Calculated properties

Zn4Cu2Ni3 (C2/m) by r2SCAN -> modulus of rigidity 51.3 GPa, E 139 GPa, ν 0.35, theoretical density 8.84 g cm⁻³, bulk modulus (K) 159 GPa, universal anisotropic index 4.8
Y12Ni6Ag (Im-3) by r2SCAN -> modulus of rigidity 21.5 GPa, E 57.2 GPa, ν 0.33, theoretical density 5.55 g cm⁻³, bulk modulus (K) 55.4 GPa, universal anisotropic index 0.02
InCaSe2 (P4/mmm) by r2SCAN+rVV10 -> modulus of rigidity 24.1 GPa, E 63.4 GPa, ν 0.31, theoretical density 5.11 g cm⁻³, bulk modulus (K) 56.5 GPa, universal anisotropic index 0.60
erbium trichloride (C2/m) by r2SCAN+rVV10 -> modulus of rigidity 7.0 GPa, E 17.9 GPa, ν 0.28, theoretical density 3.92 g cm⁻³, bulk modulus (K) 12.6 GPa, universal anisotropic index 0.93; vs experimental value: density 3.77 g/cm³
CrSc3C3 (Cmcm) by r2SCAN -> modulus of rigidity 83.7 GPa, E 212 GPa, ν 0.26, theoretical density 3.95 g cm⁻³, bulk modulus (K) 149 GPa, universal anisotropic index 0.29
dilithium nickel tetrafluoride (Imma) by r2SCAN+U -> modulus of rigidity 31 GPa, E 80 GPa
TcO2F3 (P-1) by r2SCAN+rVV10 -> modulus of rigidity 7.1 GPa, E 18.8 GPa, ν 0.31, theoretical density 3.72 g cm⁻³, bulk modulus (K) 16.6 GPa, universal anisotropic index 2.5
FeMn4V5 (P4/mmm) by r2SCAN -> modulus of rigidity 83.1 GPa, E 194 GPa, ν 0.16, theoretical density 6.64 g cm⁻³, bulk modulus (K) 96.3 GPa, universal anisotropic index 0.01
MgCaBaP2 (Cmc21) by r2SCAN+rVV10 -> modulus of rigidity 32.6 GPa, E 80.1 GPa, ν 0.23, theoretical density 3.34 g cm⁻³, bulk modulus (K) 47.6 GPa, universal anisotropic index 0.37
Bi2RhNi (P-3m1) by r2SCAN -> modulus of rigidity 42.2 GPa, E 112 GPa, ν 0.33, theoretical density 11.9 g cm⁻³, bulk modulus (K) 112 GPa, universal anisotropic index 0.39
GaMgBa3 (Cmcm) by r2SCAN+rVV10 -> modulus of rigidity 10.1 GPa, E 24.7 GPa, ν 0.23, theoretical density 4.05 g cm⁻³, bulk modulus (K) 14.9 GPa
CaTi2O4 (Pnma) by r2SCAN+U -> modulus of rigidity 93 GPa, E 237 GPa
CoYSi2 (Cmcm) by r2SCAN -> modulus of rigidity 65 GPa, E 167 GPa
Zr3TiAs2P2 (P3m1) by r2SCAN -> modulus of rigidity 83.1 GPa, E 207 GPa, ν 0.24, theoretical density 5.93 g cm⁻³, bulk modulus (K) 134 GPa, universal anisotropic index 0.56
Cu2Nd2O5 (Pbam) by r2SCAN+U -> modulus of rigidity 53.2 GPa, E 141 GPa
Zn3Ni2Sc (P6/mmm) by r2SCAN -> modulus of rigidity 58.0 GPa, E 151 GPa, ν 0.30, theoretical density 7.03 g cm⁻³, bulk modulus (K) 128 GPa, universal anisotropic index 0.05